formula; symmetry; method; remark; result
barium copper silicide (BaCu2Si); R-3m, No. 166; r2SCAN; -; "unit cell volume (hexagonal axes) 254.6 Å³; number of atoms in the cell 12"
LuNi2B2C (lutetium nickel borocarbide); I4/mmm, No. 139; rVV10; -; "cell volume 129.0 Å³; number of formula units Z 2"
Bi24PdAs7S48; P1; r2SCAN+rVV10; -; volume of the conventional unit cell (80 atoms) 2044 Å³
CPb2Si; R3m, No. 160; HSE06; -; conventional cell volume (hexagonal axes, 24 atoms) 518.6 Å³
CdSnBr6; R3; PET-OMAD-S+D3(BJ) (machine-learned potential); -; "volume of the unit cell (hexagonal axes) 686.0 Å³; number of formula units Z 3"
La3Au3Bi4; I-43d; r2SCAN; -; "unit cell volume 1124 Å³; number of atoms in the cell 40"
intermetallic Y4Ni3Zn; Pmm2, No. 25; r2SCAN; -; "conventional cell volume 166.5 Å³; number of atoms in the cell 8"
lanthanum nickel copper carbide (La2NiCuC); P4/mmm, No. 123; r2SCAN; -; "unit cell volume (5 atoms) 102.8 Å³; volume per atom 20.55 Å³"
titanium thallium carbide (Ti3TlC); Pm-3m, No. 221; rSCAN; -; "volume of the conventional unit cell 76.19 Å³; number of formula units Z 1"
BGa3P2Sb2; Cm, No. 8; r2SCAN; -; "volume of the conventional unit cell 348.5 Å³; number of atoms in the cell 16; volume per atom 21.78 Å³"
intermetallic Ti3Co4Pt; R-3m, No. 166; r2SCAN; -; "unit-cell volume (hexagonal axes) 302.4 Å³; number of formula units Z 3"
scandium rhodium boride (ScRhB); Pbam, No. 55; r2SCAN; -; conventional cell volume (Z = 12) 464.0 Å³
manganese cobalt nickel boride (MnCo2NiB4); Pm, No. 6; MACE-MPA-0 (machine-learned potential); -; unit cell volume (Z = 1) 63.16 Å³
copper cobalt iridium sulfide (Cu2CoIrS4); Pm, No. 6; LDA; -; "unit-cell volume 130.8 Å³; number of atoms in the cell 8"
tin silicide (SnSi11); P3m1, No. 156; GFN1-xTB (tight binding); -; cell volume (12 atoms) 272.4 Å³
HfGe3O8; P-42m; PBEsol; -; "volume of the conventional unit cell 119.7 Å³; number of atoms in the cell 12; volume per atom 9.977 Å³"
gallium aluminum antimonide (Ga2AlSb3); P3m1, No. 156; PET-MAD-S 1.6 (machine-learned potential); -; "unit-cell volume 349.5 Å³; number of atoms in the cell 12"
Ag2Se2SnTe2Zn; C2, No. 5; PET-OMat-S (machine-learned potential); -; "conventional cell volume 481.1 Å³; number of atoms in the cell 16"
intermetallic SrMgPd2; R-3m, No. 166; r2SCAN; -; volume of the unit cell (hexagonal axes, Z = 3) 278.7 Å³
palladium copper hydride (Pd4Cu3H3); I4mm, No. 107; r2SCAN+rVV10; -; unit cell volume (Z = 2) 202.4 Å³
C6H3I2NO3; P-1; r2SCAN+D3(BJ); -; cell volume (Z = 2) 431.9 Å³
GaSb (gallium(III) antimonide); -; r2SCAN; -; unit-cell volume (Z = 4) 230.6 Å³
Be2ClN2Y; P-6m2, No. 187; PET-OMAD-S+D3(BJ) (machine-learned potential); -; unit cell volume (Z = 1) 67.44 Å³
intermetallic TiNbCu; P4/nmm, No. 129; PBEsol; -; cell volume V (Z = 2) 90.37 Å³
intermetallic SrZn5; P6/mmm, No. 191; r2SCAN; -; "volume of the unit cell 109.1 Å³; number of formula units Z 1; volume per atom 18.18 Å³"
tin tungsten oxide (SnW2O6); P4_2/mnm, No. 136; r2SCAN+U; -; "unit cell volume 213.5 Å³; number of formula units Z 2; volume per atom 11.86 Å³"
SrCaPtZn; F-43m; HISS+SOC; -; "cell volume 397.9 Å³; number of formula units Z 4; volume per atom 24.87 Å³"
gallium aluminum nitride (Ga6AlN7); C2/m, No. 12; PBE; -; conventional cell volume (Z = 2) 267.2 Å³
HfSnS3Se; P3m1; LDA; -; cell volume V (Z = 1) 131.0 Å³
O4SiSn; P2_1, No. 4; PBE; -; "volume of the conventional unit cell (12 atoms) 201.0 Å³; volume per atom 16.75 Å³"
AgLaPbSeTe2; Cmcm, No. 63; PBEsol; -; "unit-cell volume (Z = 4) 691.1 Å³; volume per atom 28.80 Å³"
CuInO2; P4mm; AM05; doubtful; "unit cell volume 47.18 Å³; number of atoms in the cell 4; volume per atom 11.79 Å³"